First-principles data

When Ba₂AuO₂Cl in R-3m (+1% biaxial strain in the (11-20) plane) is calculated with DFT (r2SCAN), the V/N is 26.3 Å3/atom.
We ran PET-OMat-S (machine-learned potential) on ordered Hg₀.₄Zn₀.₆S₀.₄Te₀.₆ in R3m (+0.5% biaxial strain in the (10-10) plane) and found that its softest optical mode frequency at q = 0 (negative if unstable) is 18.63 cm^-1.
When a TiO₂ (112) [I4₁/amd]/Na₂O (110) stack, fit 2 is calculated with r²SCAN+rVV10 with HSE06 band edges, the valence band offset E_v(TiO₂) − E_v(Na₂O) is -1.24 eV and the conduction band offset E_c(TiO₂) − E_c(Na₂O) is -1.24 eV.
We ran G0W0 from r²SCAN on Lu₄GeAs₃ in Pm-3m (start: r²SCAN) and found that its G0W0 quasiparticle lifetime of electrons 2 eV above the Fermi level is 10.8 fs, its λ_IMFP of electrons at an energy of 2 eV (G0W0) is 9.5 nm, its G0W0 quasiparticle lifetime of holes 2 eV below the Fermi level is 5.4 fs, its inelastic scattering length of holes at 2 eV in the G0W0 approximation is 1.9 nm and its λ_IMFP of electrons at an energy of 5 eV (G0W0) is 1.8 nm.
We ran r²SCAN+rVV10 on C₄H₈N₂O₄ in Pbca and found that its average Bader charge of C is 1.23 e, its average Bader charge of H is 0.33 e, its average Bader charge of O is -1.23 e and its average Bader charge of N is -1.32 e.
When P4132 Mo3Al2C(100) on P42/mnm IrO2(110) is calculated with r²SCAN+rVV10, the W_sep is 4.06 J/m^2, the shortest interfacial contact distance is 1.76 Å and the work function of Mo₃Al₂C minus that of IrO₂ is -1.73 eV.
When NaCl (110) deposited on ilmenite-type CaSnO₃ (01-12), fit 4 is calculated with r²SCAN+rVV10, the W_sep is 0.844 J/m^2, the shortest interfacial contact distance is 2.24 Å and the interfacial dipole is 0.129 eV.
We ran r²SCAN+rVV10 on Cd₄GeSe₆ in Cc and found that its incompressibility is 38 GPa.
When Rb2TeSe2 in Cmc21 is calculated with HSE06 with spin–orbit coupling, the n_i(900 K) is 3e+16 per cm³.
When Sr₂CoNbO₆ in Fm-3m is calculated with PET-OMat-S (machine-learned potential), the polycrystalline longitudinal sound velocity is 6.911 km s⁻¹, the transverse wave speed c_T in a polycrystalline solid is 3.966 km s⁻¹ and the Debye temperature from elastic constants is 570.1 K.
We ran DFT (r2SCAN) on TiSnS₂ in R-3m and found that its intraband plasma frequency is 5.14 eV, its RMS Fermi velocity is 6.11 ×10⁵ m/s, its interconnect figure of merit ρλ is 12.7 ×10⁻¹⁶ Ω m², its plasma frequency along the direction where it is lowest is 3.55 eV, its maximum Drude plasma frequency is 5.78 eV and its ρλ along the most favorable axis is 10.7 ×10⁻¹⁶ Ω m².
When AuGaSe₂ in P4₂/m is calculated with DFT-PBEsol, the softest optical mode frequency at q = 0 (negative if unstable) is 41.60 cm^-1, the mean electronic dielectric constant ε_∞ is 5.843, the n_avg (long-wavelength limit, mean over directions) is 2.417 and the birefringence Δn (n_e − n_o) is 0.197.
When the orthorhombic strontium metaplumbate(010) surface in Pnma (terminated by half a layer of O, with Pb beneath, from the bulk band edges) is calculated with DFT (r2SCAN), the surface IP is 5.78 eV.
We ran DFT (r2SCAN) on MgPd₄Zn₂Ge in P4/mmm and found that its electric field gradient V_zz at Mg is -0.12 ×10²¹ V/m², its asymmetry parameter of the electric field gradient at Mg is 0.00, its magnitude of C_Q(Mg) is 0.578 MHz, its highest nuclear quadrupole resonance frequency of magnesium is 0.173 MHz, its electric field gradient V_zz at Pd is 0.65 ×10²¹ V/m² and its asymmetry parameter of the electric field gradient at Pd is 0.38.
We ran DFT (r2SCAN) on La2Ir4SbAs3 in P-4m2 and found that its PDOS(E_F) of lanthanum 5d orbitals per eV per atom of La is 0.45, its PDOS(E_F) of lanthanum 4f orbitals per eV per atom of La is 0.11, its PDOS(E_F) of iridium 5d orbitals per eV per atom of Ir is 0.43, its PDOS(E_F) of antimony 5s orbitals per eV per atom of Sb is 0.050, its PDOS(E_F) of antimony 5p orbitals per eV per atom of Sb is 0.25 and its PDOS(E_F) of arsenic 4s orbitals per eV per atom of As is 0.040.
When LaAlUO₆ in P-31c is calculated with DFT (r2SCAN), the La 5d orbital occupancy per atom is 1.0, the occupied La 5d band center relative to the valence band maximum is -2.67 eV, the La 4f orbital occupancy per atom is 0.2, the occupied La 4f band center relative to the valence band maximum is -1.68 eV, the Al 3p orbital occupancy per atom is 0.6 and the occupied Al 3p band center relative to the valence band maximum is -3.67 eV.
We ran r²SCAN with spin–orbit coupling on YAgSe₂ in P2₁2₁2₁ and found that its σ_a/τ (undoped, 900 K) is 0.00053 ×10¹⁸ per Ω m s, its σ_bb/τ at zero doping and T = 900 K is 0.00039 ×10¹⁸ per Ω m s and its conductivity-to-relaxation-time ratio (undoped, c direction, 900 K) is 0.00023 ×10¹⁸ per Ω m s.
When EuAcS₂ in P4/mmm is calculated with r²SCAN+rVV10, the net magnetization is 0.00 Bohr magnetons per atom.
When In₇S₁₀ in R32 (at 600 K) is calculated with r²SCAN+rVV10, the phonon frequency at which cumulative κ_lat reaches 50% of the total is 21 cm^-1 and the phonon frequency at which cumulative κ_lat reaches 90% of the total is 38 cm^-1.
When C₈H₃₂N₄O₁₆P₄ in I-4 (at 4 GPa) is calculated with rVV10, the conduction-band effective mass is 1.16 m_e.
When La₂MgCu₄Al₃ in P-4m2 is calculated with DFT (r2SCAN), the density is 5.49 g cm⁻³.
We ran hybrid DFT (HSE06) on Tl₄HClBr₂ in P2/m (on the lattice of Cs4HClBr2) and found that its computed energy gap is 2.52 eV.
When KTlAl₂I₈ in R-3 is calculated with r²SCAN+rVV10, the I 5p orbital occupancy per atom is 5.3 and the occupied I 5p band center relative to the valence band maximum is -1.35 eV.
When ScCu₂Zn in P6₃/mmc is calculated with DFT (r2SCAN), the incompressibility is 110 GPa.
When La₄ZrN₅ in I4 is calculated with DFT (r2SCAN), the reflectivity at 450 nm is 25 %, the reflectivity at 550 nm is 23 %, the reflectivity at 633 nm is 21 % and the reflectivity at 650 nm is 20 %.
We ran r²SCAN+rVV10 on Cs₄SnTe₄ in I-42m and found that its density is 4.30 g cm⁻³, its formation energy with respect to competing phases is 25 meV per atom and its cohesive energy E_c is 2.90 eV/atom.
When CuMgBr₄ in C2/m is calculated with r²SCAN+rVV10, the minimum Cu–Br interatomic distance is 2.44 Å and the minimum Mg–Br interatomic distance is 2.58 Å.
We ran DFT (r2SCAN) on FeCo₃Al₄ in P4/mmm and found that its vib. free energy (50 K) is 51 meV per atom, its vib. free energy (100 K) is 50 meV per atom, its vib. free energy (200 K) is 42 meV per atom, its vib. free energy (298 K) is 24 meV per atom, its vib. free energy (600 K) is -69 meV per atom and its vib. free energy (1000 K) is -250 meV per atom.
We ran r²SCAN+rVV10 on TiGa₃ (112) deposited on YNbO₄ (010) (remark: this method failed a lab check: work of separation) and found that its W_sep is 1.08 J/m^2.
We ran DFT (LDA) on cubic sodium metatantalate in Pm-3m and found that its relative energy E_rel (reference: Fd-3m structure) is -91.39 meV per atom.
We ran DFT (r2SCAN) on CaAg₄Si₂ in Cmmm (remark: metallic, and in good metals electrons carry most of the heat) and found that its B/G ratio is 2.51, its longitudinal wave velocity is 4.46 km s⁻¹, its sound velocity v_T (shear mode) is 2.27 km s⁻¹, its average sound speed v_avg is 2.55 km s⁻¹, its Debye temperature θ_D is 286 K and its minimum phonon thermal conductivity is 0.71 W m⁻¹ K⁻¹.
We ran DFT (r2SCAN) on Nb₄Cr₃Ru in Pmmm and found that its average volume of niobium atoms by Bader partitioning is 15.1 Å^3, its average volume of chromium atoms by Bader partitioning is 13.8 Å^3 and its average volume of ruthenium atoms by Bader partitioning is 19.1 Å^3.